According to r²SCAN+rVV10, orthorhombic BaRhBiSb (#63) has a maximum ρλ over the transport axes of 50.6 ×10⁻¹⁶ Ω m².
According to r2SCAN, orthorhombic BaPt3GaSi (#63) has a maximum ρλ over the transport axes of 56.3 ×10⁻¹⁶ Ω m².
According to r²SCAN+rVV10, monoclinic MoHS (#11) has a maximum ρλ over the transport axes of 159 ×10⁻¹⁶ Ω m².
At the r²SCAN+rVV10 level, IrTe2 (P-3m1) shows a maximum ρλ over the transport axes of 20.8 ×10⁻¹⁶ Ω m².
At the r2SCAN level, hexagonal TiRuC (#189) shows a maximum ρλ over the transport axes of 30.7 ×10⁻¹⁶ Ω m² and a current spin polarisation P of 18 %.
At the r2SCAN level, orthorhombic Sc3S (#63) shows a maximum ρλ over the transport axes of 174 ×10⁻¹⁶ Ω m².
At the r2SCAN level, Ca2W2N5 (C2/m) shows a maximum ρλ over the transport axes of 799 ×10⁻¹⁶ Ω m².
At the r2SCAN level, orthorhombic La4Si7 (#20) shows a maximum ρλ over the transport axes of 38.8 ×10⁻¹⁶ Ω m².
At the r2SCAN level, tetragonal Ir2PdGa3 (#123) shows a maximum ρλ over the transport axes of 15.9 ×10⁻¹⁶ Ω m².
At the r2SCAN level, monoclinic Ca8Ga2Si (#12) shows a maximum ρλ over the transport axes of 58.7 ×10⁻¹⁶ Ω m² and a current spin polarisation P of 67 %.
At the r2SCAN level, monoclinic Sr2MgIr2 (#15) shows a maximum ρλ over the transport axes of 66.5 ×10⁻¹⁶ Ω m² and a current spin polarisation P of 14 %.
At the r2SCAN level, orthorhombic CoHf6N4 (#63) shows a maximum ρλ over the transport axes of 34.2 ×10⁻¹⁶ Ω m².
At the r2SCAN level, trigonal SrPdRuO6 (#149) shows a maximum ρλ over the transport axes of 156 ×10⁻¹⁶ Ω m² and a current spin polarisation P of 100 %.
According to r2SCAN, monoclinic Fe4Rh (#12) has a maximum ρλ over the transport axes of 11.3 ×10⁻¹⁶ Ω m² and a current spin polarisation P of 55 %.
At the r2SCAN level, tetragonal La5CuZn4 (#123) shows a maximum ρλ over the transport axes of 19.1 ×10⁻¹⁶ Ω m².
At the r²SCAN+rVV10 level, Na2AcPaSe4 (P2/m) shows a maximum ρλ over the transport axes of 520 ×10⁻¹⁶ Ω m².
According to r2SCAN, orthorhombic Mn3C (trimanganese carbide) (#62) has a maximum ρλ over the transport axes of 21.0 ×10⁻¹⁶ Ω m² and a current spin polarisation P of -9 %.
At the r2SCAN level, tetragonal Nb2IrAu (#123) shows a maximum ρλ over the transport axes of 16.6 ×10⁻¹⁶ Ω m².
According to r2SCAN, hexagonal DyCuSn (#186) has a maximum ρλ over the transport axes of 136 ×10⁻¹⁶ Ω m².
At the r2SCAN level, rhombohedral Mg4Pd5Sn6 (#160) shows a maximum ρλ over the transport axes of 15.8 ×10⁻¹⁶ Ω m².
According to r2SCAN, tetragonal Ba2LaRh4Sb3 (#115) has a maximum ρλ over the transport axes of 66.9 ×10⁻¹⁶ Ω m² and a current spin polarisation P of 34 %.
According to r2SCAN, orthorhombic Y3RuSn2 (#62) has a maximum ρλ over the transport axes of 82.7 ×10⁻¹⁶ Ω m².
At the r²SCAN+rVV10 level, La4As2PTe (P2/m) shows a maximum ρλ over the transport axes of 33.8 ×10⁻¹⁶ Ω m².
According to r2SCAN, orthorhombic VWAl (#63) has a maximum ρλ over the transport axes of 19.5 ×10⁻¹⁶ Ω m².
At the r2SCAN level, VRuAg2 (P4/nmm) shows a maximum ρλ over the transport axes of 23.5 ×10⁻¹⁶ Ω m².
At the r2SCAN level, orthorhombic Sc2IrGa6 (#65) shows a maximum ρλ over the transport axes of 26.7 ×10⁻¹⁶ Ω m².
At the r2SCAN level, Sc6Co2Ge (Immm) shows a maximum ρλ over the transport axes of 84.2 ×10⁻¹⁶ Ω m².
At the r²SCAN+rVV10 level, orthorhombic Am2Se2S (#63) shows a maximum ρλ over the transport axes of 55.0 ×10⁻¹⁶ Ω m² and a current spin polarisation P of 100 %.
At the r2SCAN level, tetragonal Zr5Fe4Ir (#123) shows a maximum ρλ over the transport axes of 40.9 ×10⁻¹⁶ Ω m² and a current spin polarisation P of 28 %.
At the r2SCAN level, rhombohedral BaCu2Zn (#160) shows a maximum ρλ over the transport axes of 22.7 ×10⁻¹⁶ Ω m².
According to r2SCAN, triclinic FeGe3 (#2) has a maximum ρλ over the transport axes of 77.3 ×10⁻¹⁶ Ω m².
At the r2SCAN level, orthorhombic Li2Ba2Cd (#71) shows a maximum ρλ over the transport axes of 36.5 ×10⁻¹⁶ Ω m² and a current spin polarisation P of -47 %.